Simulation summary

When Ca2Au3Zn (Pmm2, orthorhombic) is calculated with r²SCAN, the computed band gap with spin-orbit coupling is 0.00 eV.
We ran PBEsol on neutral Vac_{Ag} (11-fold site) in Ni4Ag3In3 (P-3m1, trigonal) (30-site supercell, all Δμ = 0 relative to the elemental phases) and found that its formation energy is 1.17 eV.
When V14WMo (Cmmm) is calculated with OFR2, the density of states within about 0.4 eV of the Fermi level is 1.460 states/eV per atom.
We ran r2SCAN shifted to the HSE06 gap + spin-orbit coupling on Tl2PbCl2F2 (I4/mmm, tetragonal) and found that its refractive index at long wavelengths is 2.06, its electronic permittivity is 4.24, its refractive index at 589 nm is 2.16, its birefringence at long wavelengths is 0.170, its birefringence at 589 nm is 0.205 and its Abbe number is 13.
We ran PBEsol on AlInSSe2 (Cc, monoclinic) and found that its electron effective mass is 0.20 electron masses.
We ran r²SCAN on CsCl-type ScIr (remark: without LO-TO splitting) and found that its highest zone-center phonon is 212 cm⁻¹.
When the interface between Pt3Si and AlN(10-10) is calculated with r2SCAN with HSE06 band edges (remark: this method failed its lab check), the electron barrier is 2.60 eV and the hole barrier is 3.01 eV.
We ran r²SCAN on NaTm(SO4)2 (P2_1/m, monoclinic) and found that its shear modulus is 24.2 GPa, its Young's modulus is 61.1 GPa, its Poisson ratio is 0.26, its density is 4.28 g/cm³, its hydrostatic bulk modulus is 35.8 GPa and its universal anisotropy index is 3.4.
We ran r²SCAN on Ti3IrPtIn3 (P-6) and found that its electrons per atom (filled shells, Ti 3d) is 2.9, its band centre from the Fermi level (filled shells, Ti 3d) is -2.18 eV, its electrons per atom (filled shells, Ir 5d) is 7.9, its band centre from the Fermi level (filled shells, Ir 5d) is -3.53 eV, its electrons per atom (filled shells, Pt 5d) is 8.9 and its band centre from the Fermi level (filled shells, Pt 5d) is -4.11 eV.
We ran r²SCAN on LaNiRhSbP (P4/nmm, tetragonal) and found that its electrons per atom (filled shells, La 5d) is 2.3, its band centre from the Fermi level (filled shells, La 5d) is -3.03 eV, its electrons per atom (filled shells, La 4f) is 0.2, its band centre from the Fermi level (filled shells, La 4f) is -2.09 eV, its electrons per atom (filled shells, Ni 3d) is 8.9 and its band centre from the Fermi level (filled shells, Ni 3d) is -2.20 eV.
We ran r²SCAN on GdBi2O4I (P4/mmm, tetragonal) (at a temperature of 300 K) and found that its lattice thermal conductivity (a) is 8.1 W/(m K), its lattice thermal conductivity (b) is 8.1 W/(m K) and its lattice thermal conductivity (c) is 1.4 W/(m K).
We ran r2SCAN+U shifted to the HSE06 gap on Li3Cr2O5 (P-1) and found that its computed onset above band gap is 0.02 eV, its onset of direct absorption at 10 per μm is 2.01 eV and its efficiency of an ideal solar cell 0.5 μm thick by direct absorption is 21.5 %.
When RbCdPuSe3 (Cmcm, orthorhombic) is calculated with r2SCAN+rVV10, the formation energy is -1.45 eV per atom.
We ran MACE-MPA-0+D3(BJ) (machine-learned potential) on Zn2HfO4 (C2/m, monoclinic) and found that its bulk modulus is 101 GPa.
We ran r2SCAN + spin-orbit coupling on electrons in SnSiSe4 (P-42c) (remark: The undoped crystal's own electrons and holes change the coefficient by 10 μV/K or more up to 10¹⁸ per cm³ at 900 K, and the second set's often at heavier doping and lower temperature too. Those values hang on the gap, and on giving electrons and holes the same relaxation time. r2SCAN usually makes a gap too narrow. HSE06 gives these bands a gap of 1.22 eV) and found that its highest power factor over relaxation time (with a coefficient of at least 100 microvolt per K, 300 K) is 1.7 ×10¹⁰ W/(m K² s) and its highest power factor over relaxation time (with a coefficient of at least 100 microvolt per K, 600 K) is 8.7 ×10¹⁰ W/(m K² s).
We ran r²SCAN on Mn3Ge (Pm-3n) and found that its electrons per atom (filled shells, Mn 3d) is 5.7, its band centre from the Fermi level (filled shells, Mn 3d) is -2.85 eV, its electrons per atom (filled shells, Ge 4s) is 1.5, its band centre from the Fermi level (filled shells, Ge 4s) is -9.67 eV, its electrons per atom (filled shells, Ge 4p) is 3.6 and its band centre from the Fermi level (filled shells, Ge 4p) is -3.95 eV.